Calculated properties

HSE06 hybrid DFT gives Tl3KTe2SeS (P21, No. 4) a computed least direct gap of 1.45 eV.

r2SCAN+rVV10 gives PaSc2Tl2Se6 (C2/m, No. 12) an energy of formation of -1.48 eV/atom.

r2SCAN meta-GGA predicts that MgZn4Se3Te2 (Cm) has a lattice constant a of 13.83 Å, a lattice constant b of 4.182 Å, a lattice constant c of 10.24 Å, a density of 5.016 g/cm³, a mean distance to the nearest neighbour of 2.503 Å and a β of the conventional cell of 119.6 °.

r2SCAN+rVV10 gives Ge8SiC7 (P3m1, No. 156) (under 1.5 GPa pressure) a computed band gap of 0.00 eV.

HSE06+SOC predicts that BaAu2SiS4 (I222) has a undoped carriers of each sign (900 K) of 1.1e+15 per cm³.

rVV10 gives YTeBr (Pmmn, No. 59) a volume of 35.0 Å³/atom.

r2SCAN meta-GGA predicts that Pt5SrSb2 (Immm, No. 71) has a states at the Fermi level of 0.67 per eV per atom.

r2SCAN meta-GGA gives CoRb2F4 (I4/mmm, No. 139) a density of states within about 0.2 eV of the Fermi level of 0.613 states/eV per atom, a spin polarisation near the Fermi level of -100 % and a largest spin moment on one atom of 2.749 μB.